Computed values

Compound  Space group  Functional  Computed DD-RSH-CAM minimum direct gap minus fundamental gap [eV]
Ti2ON2  P1  DD-RSH-CAM  0.00
ordered Hg0.25Zn0.75Te  Pmn2_1, #31  DD-RSH-CAM with spin-orbit coupling  0.00